Compound; Space group; System; Functional; Remark; Result
bilayer ZrTe3; -; -; r2SCAN+rVV10; -; "normal stiffness 53.7 GPa/nm; shear stiffness 13.7 GPa/nm; gap between the layers' outermost nuclei 3.311 Å"
Cu3CoSe4; P-43m; -; r2SCAN meta-GGA; metallic, and in good metals electrons carry most of the heat; "bulk over shear modulus 1.93; longitudinal sound speed 3.32 km/s; transverse sound speed 1.84 km/s; mean sound speed 2.05 km/s; Debye temperature 223 K; minimum lattice thermal conductivity 0.52 W/(m K)"
C15H17N3O2S; P-1; -; r2SCAN+rVV10; -; "electron density of states mass 1.9 m_e; effective density of conduction states at 300 K 6.4e+19 per cm³; distance to the next conduction band 0.27 eV; hole mass 13 m_e; hole density of states mass 8.1 m_e; effective density of valence states at 300 K 5.8e+20 per cm³"
Fr2MoF5; P4/mmm; -; HSE06 hybrid DFT; -; sizes of the largest moments within atomic spheres (Mo) 1.72 μB
VWRh2; P4/mmm; -; r2SCAN meta-GGA; -; bulk modulus 286 GPa
LiH2SeI; Pmma; neutral H monovacancy (V_H), relative to the pure elements, supercell of 40 atoms; HSE06 hybrid DFT; -; formation energy 1.07 eV
SnNbSe2; P63/mmc; -; r2SCAN meta-GGA; -; "interband ε2 (0.5 eV) 39; interband ε2 (0.75 eV) 13; interband ε2 (1 eV) 11; interband ε2 (1.25 eV) 8.5; interband ε2 (1.5 eV) 11; interband ε2 (2 eV) 10"
ZnGaAlSe4; I-4; at 600 K; r2SCAN meta-GGA; -; "lattice thermal conductivity (a) 4.1 W/(m K); lattice thermal conductivity (b) 4.1 W/(m K); lattice thermal conductivity (c) 5.1 W/(m K)"
NiAu2GeO4; P2/m; -; r2SCAN+U; -; "computed gap's slope with the logarithm of the volume -1.32 eV; gap's slope with pressure 7.9 meV per GPa; computed least direct gap's slope with the logarithm of the volume -2.43 eV; growth of the moments for 1% more volume 0.01 %"
SrCa3Au; P21/m; -; r2SCAN meta-GGA; -; "states at the Fermi level per eV per atom of its element (Sr 4d) 0.84; states at the Fermi level per eV per atom of its element (Ca 3d) 0.54; states at the Fermi level per eV per atom of its element (Au 5d) 0.029"
Pd5In3 on AlGaN2(000-1); -; -; r2SCAN with HSE06 band edges; this method failed its lab check; "electron barrier 3.04 eV; hole barrier 1.14 eV"
CoNiZn2; Cmmm; -; r2SCAN meta-GGA; -; formation energy -0.09 eV/atom